Calculated properties

compound & space group & method & remark & result \\
\hline
AgGa31Sb8As24 & R3m & DFT (r2SCAN) & - & unit cell volume (hexagonal axes) 4660 Å³; number of atoms in the cell 192; volume per atom 24.27 Å³ \\
tetragonal LaMnFePb₂ & I4̄m2, No. 119 & PET-OMat-S (machine-learned potential) & not the ground state & cell volume (10 atoms) 241.4 Å³ \\
β-PbO2 & P42/mnm & SevenNet-l3i5 (machine-learned potential) & - & conventional cell volume 87.99 Å³; number of atoms in the cell 6 \\
rock-salt YSb & Fm3̄m, No. 225 & LAK & - & unit cell volume 248.8 Å³; number of atoms in the cell 8 \\
monoclinic Sr₂AuO₃ & C2/m, No. 12 & DFT (r2SCAN) & - & cell volume V (24 atoms) 389.5 Å³ \\
RbHS & P21/m & PET-OMat-S (machine-learned potential) & - & unit cell volume 166.2 Å³; number of formula units Z 2; volume per atom 27.70 Å³ \\
orthorhombic Sr₂GeO₄ & Fddd, No. 70 & DFT (r2SCAN) & - & cell volume V 897.8 Å³; number of formula units Z 8 \\
orthorhombic Ba₃OTe₂ & Pnma, No. 62 & r2SCAN+rVV10 & - & conventional cell volume 875.3 Å³; number of atoms in the cell 24 \\
tetragonal Ca₃NbPd₁₂ & P4/mmm, No. 123 & DFT (r2SCAN) & - & unit-cell volume 265.8 Å³; number of formula units Z 1 \\
Th2(CN2)N2 & P-3m1 & DFT (r2SCAN) & - & unit cell volume (Z = 1) 114.8 Å³ \\
orthorhombic Cd₃HgSe₄ & Amm2, No. 38 & Stillinger-Weber (force field) & - & cell volume 444.8 Å³; number of formula units Z 2 \\
Sr4Cu3Pd & Pm & DFT (PBEsol) & - & unit cell volume 242.1 Å³; number of atoms in the cell 8 \\
monoclinic Cs₃BaBiZrTe₃ & P2₁/c, No. 14 & DFT (r2SCAN) & - & unit cell volume (Z = 4) 1868 Å³ \\
cubic BAs & F4̄3m, No. 216 & GFN1-xTB (tight binding) & - & volume of the unit cell (8 atoms) 104.4 Å³ \\
USbS & I4/mmm & r2SCAN+rVV10 & - & volume of the unit cell 293.2 Å³; number of atoms in the cell 12 \\
orthorhombic ScRhB & Pmma, No. 51 & DFT (r2SCAN) & - & conventional cell volume (18 atoms) 231.8 Å³ \\
CuInSiTe4 & I-4 & r2SCAN+rVV10 & - & unit-cell volume (14 atoms) 432.2 Å³ \\
Mg2Pb2SSe3 & P3m1 & DFT (PBEsol) & - & conventional cell volume 246.7 Å³; number of formula units Z 1 \\
orthorhombic TiRh₂ & Cmmm, No. 65 & GAM & - & cell volume (Z = 4) 175.7 Å³ \\
AuAsS & P21/m & r2SCAN+rVV10 & - & cell volume 134.0 Å³; number of formula units Z 2 \\
monoclinic Mg₄As₂BrCl & P2/m, No. 10 & DFT (PBE) & - & unit cell volume 181.6 Å³; number of formula units Z 1; volume per atom 22.70 Å³ \\
tetragonal Ti₈AgPdZn₂ & I4/mmm, No. 139 & DFT (PBEsol) & - & conventional cell volume (24 atoms) 381.2 Å³ \\
In8Al16O35(CO) & P1 & DFT (r2SCAN) & - & volume of the conventional unit cell 610.0 Å³; number of atoms in the cell 61 \\
monoclinic HfV₃O₉ & Cc, No. 9 & r2SCAN+U & - & unit cell volume 874.1 Å³; number of atoms in the cell 52 \\
γ-MgH₂ & - & DFT (PBEsol) & - & unit-cell volume 117.7 Å³; number of formula units Z 4 \\
TaW & C2/m & DFT (PBEsol) & - & unit cell volume (12 atoms) 198.7 Å³ \\
rhombohedral Ba₂ScTaS₆ & R3̄, No. 148 & DFT (PBE) & - & unit cell volume (hexagonal axes) 723.8 Å³; number of atoms in the cell 30 \\
cubic Ca₂TiO₄ & Fd3̄m, No. 227 & DFT (r2SCAN) & - & unit cell volume 751.0 Å³; number of atoms in the cell 56 \\
monoclinic SrCu₃S₃O & Pm, No. 6 & DFT (r2SCAN) & - & unit cell volume 155.7 Å³; number of atoms in the cell 8 \\
monoclinic BaNiPtP₃ & P2₁/c, No. 14 & PET-OMat-S (machine-learned potential) & - & unit cell volume 523.0 Å³; number of formula units Z 4 \\
triclinic Ca(IO₃)(OH) & P1, No. 1 & r2SCAN+rVV10 & - & volume of the conventional unit cell (Z = 1) 98.07 Å³ \\
c-BP & - & r2SCAN+rVV10 & - & cell volume 92.76 Å³; number of formula units Z 4 \\